First-principles data

* Co8Ni5 (space group R-3m): r2SCAN unit cell volume (hexagonal axes) 423.9 Å³, number of formula units Z 3
* TiOBr (titanium oxybromide) (space group Pmmn): BEEF-vdW unit cell volume (6 atoms) 117.4 Å³, volume per atom 19.57 Å³
* AgAl5CuNi (space group P3m1): PBEsol unit cell volume (8 atoms) 119.3 Å³
* MoS8W3 (space group Pmm2): PET-MAD-S 1.6+D3(BJ) (machine-learned potential) unit cell volume 215.0 Å³, number of formula units Z 1
* Cs2S (space group I4/mcm): r²SCAN+rVV10 unit cell volume 498.2 Å³, number of formula units Z 4
* Hg4FeSe5 (space group Imm2): r2SCAN unit cell volume (Z = 2) 560.0 Å³, volume per atom 28.00 Å³
* GeTe3Y (space group P-31c): r2SCAN unit cell volume (Z = 4) 706.6 Å³
* NbW6 (space group Fmmm): PBE unit cell volume 458.0 Å³, number of formula units Z 4, volume per atom 16.36 Å³
* CeUSb2 (space group Fd-3m): r2SCAN unit cell volume (64 atoms) 2095 Å³, volume per atom 32.73 Å³
* Bi2CaMg2 (space group P-3m1): r²SCAN+rVV10 unit cell volume 148.6 Å³, number of atoms in the cell 5, volume per atom 29.72 Å³
* open-framework silicon (Si24) (space group Cmcm): SCC-DFTB (tight binding) unit cell volume 527.8 Å³, number of atoms in the cell 24
* MnRuNiAl (space group F-43m): r2SCAN unit cell volume 202.8 Å³, number of formula units Z 4
* CdSSe4Zn4 (space group I-4m2): r2SCAN unit cell volume (20 atoms) 463.5 Å³, volume per atom 23.18 Å³
* AlAsInN (space group Pmm2): r2SCAN unit cell volume 72.94 Å³, number of atoms in the cell 4
* Ca2CdNpO6 (space group R3): r²SCAN+U unit cell volume (hexagonal axes, Z = 3) 427.8 Å³, volume per atom 14.26 Å³
* O5SrTeZn (space group C2/c): PET-OMat-S (machine-learned potential) unit cell volume (32 atoms) 454.8 Å³
* Y3IrNi2 (space group P4/mmm): PBEsol unit cell volume 113.1 Å³, number of atoms in the cell 6, volume per atom 18.84 Å³
* AlPtSr2 (space group R3m): AM05 unit cell volume (hexagonal axes) 397.6 Å³, number of atoms in the cell 12
* CaNiSb2 (space group P4/nmm): PBEsol unit cell volume (8 atoms) 179.0 Å³
* Ti2NiF9 (space group P-3m1): HSE12 (remark: doubtful) unit cell volume (Z = 1) 174.2 Å³, volume per atom 14.52 Å³
* B11 ZrAg (space group P4/nmm): PBEsol unit cell volume 77.53 Å³, number of formula units Z 2
* CeGeHfO6 (space group P312): r2SCAN unit cell volume (Z = 1) 113.2 Å³
* Ga2N3Y (space group P-3m1): PBE unit cell volume (Z = 1) 68.63 Å³, volume per atom 11.44 Å³
* AlGeSm (space group I41md): PBE unit cell volume (Z = 4) 275.9 Å³, volume per atom 22.99 Å³
* Na2O7P2Pt2S (space group Cm): PBEsol unit cell volume 449.6 Å³, number of atoms in the cell 28, volume per atom 16.06 Å³
* GaGeNi4 (space group Pmn21): PBEsol unit cell volume 136.2 Å³, number of atoms in the cell 12
* AlHfZr (space group P63/mmc): MACE-MPA-0 (machine-learned potential) unit cell volume (Z = 2) 120.8 Å³
* GeRu (space group Pm-3m): r2SCAN unit cell volume 27.29 Å³, number of atoms in the cell 2
* LaNi10Sc8Y (space group I4/mmm): MACE-MPA-0 (machine-learned potential) unit cell volume (Z = 2) 675.8 Å³
* AsOThTi (space group P4/nmm): r2SCAN unit cell volume 143.2 Å³, number of atoms in the cell 8
* CsCl-type CuY: LDA unit cell volume 38.62 Å³, number of formula units Z 1, volume per atom 19.31 Å³
* Mg2Al2S2Se3 (space group P-3m1): PBEsol+D4+SOC unit cell volume (9 atoms) 191.5 Å³, volume per atom 21.28 Å³